First-principles data

TaC on InGaP2(110)
functional: r2SCAN
interface energy: 1.04 J/m²

TiC/ZnTe(110) contact
functional: r2SCAN
interface energy: 0.84 J/m²

Ta₅B₆/SiGe(110) contact
functional: r2SCAN
interface energy: 1.46 J/m²

Al/Si(110) contact
functional: r2SCAN
interface energy: 1.05 J/m²